DFT results

- C4H9NO4S (space group Pc): r2SCAN+rVV10 main component Vzz of the EFG tensor at N 0.63 ×10²¹ V/m², EFG asymmetry parameter η at the N site 0.82, magnitude of e²qQ/h at the N site 0.313 MHz, highest NQR transition frequency for N 0.299 MHz, main component Vzz of the EFG tensor at S -26.4 ×10²¹ V/m², EFG asymmetry parameter η at the S site 0.64